DFT results

Calculations on orthorhombic Al1 Sr6 Zn5 (#65) with PET-OMAD-S (machine-learned potential) yield a shear modulus (Hill average) of 20.33 GPa, a Young's modulus (Hill average) of 49.52 GPa, a Poisson's ratio (Hill average) of 0.218, a longitudinal speed of sound in a polycrystal of 3.618 km/s, a transverse speed of sound in a polycrystal of 2.172 km/s and an elastic Debye temperature of 234.9 K.
With r2SCAN+rVV10, we obtain for RbCuMgSe2 (Cmme) an electrons per atom (filled shells, Rb 4p) of 6.0, a band centre from the valence band top (filled shells, Rb 4p) of -11.01 eV, an electrons per atom (filled shells, Cu 3d) of 9.8, a band centre from the valence band top (filled shells, Cu 3d) of -1.31 eV, an electrons per atom (filled shells, Se 4p) of 5.2 and a band centre from the valence band top (filled shells, Se 4p) of -2.29 eV.